r2SCAN+rVV10 predicts that CsTl3Br4 in Cmmm has a band centre from the valence band top (filled shells, Br 4p) of -1.61 eV. r2SCAN+rVV10 predicts that CsGaBr3 in P2_1/c has a band centre from the valence band top (filled shells, Br 4p) of -1.91 eV. r2SCAN meta-GGA gives RbLiU2S5 in I4/mcm a band centre from the valence band top (filled shells, S 3p) of -2.69 eV. r2SCAN meta-GGA gives LiAcAsH in P4/nmm a band centre from the valence band top (filled shells, As 4p) of -1.70 eV, an electrons per atom (filled shells, H 1s) of 1.1 and a band centre from the valence band top (filled shells, H 1s) of -3.88 eV.